At the r2SCAN level, Al2 Ni1 Ru1 Ti2 (space group P$\bar{6}$m2) shows a resistivity times mean free path, ρλ (along c) of 10.13 10⁻¹⁶ Ω m². At the r2SCAN level, Cu1 Sn1 Ta1 (space group P6$_{3}$/mmc) shows a resistivity times mean free path, ρλ (along c) of 10.96 10⁻¹⁶ Ω m². At the PBEsol level, Hf2O (space group P42/mnm) shows a resistivity times mean free path, ρλ (along c) of 13.90 10⁻¹⁶ Ω m². According to r2SCAN, Zr2NbC2N (space group I4/mmm) has a resistivity times mean free path, ρλ (along c) of 9.120 10⁻¹⁶ Ω m². At the r2SCAN level, Cu1 Li4 Si1 (space group P4/mmm) (lattice fixed to that of Au$_{4}$CuSi) shows a resistivity times mean free path, ρλ (along c) of 36.61 10⁻¹⁶ Ω m². According to PBEsol, Ru3 Si2 Ta1 (space group P4/mmm) has a resistivity times mean free path, ρλ (along c) of 34.91 10⁻¹⁶ Ω m². At the r2SCAN level, Sc5In (space group P-62m) shows a resistivity times mean free path, ρλ (along c) of 9.397 10⁻¹⁶ Ω m². At the r2SCAN+rVV10 level, LaPtIn3 (space group I4mm) shows a resistivity times mean free path, ρλ (along c) of 18.30 10⁻¹⁶ Ω m². At the r2SCAN level, TiHf2Ga (space group P4/mmm) (on the lattice of TiNb2Ga) shows a resistivity times mean free path, ρλ (along c) of 11.82 10⁻¹⁶ Ω m².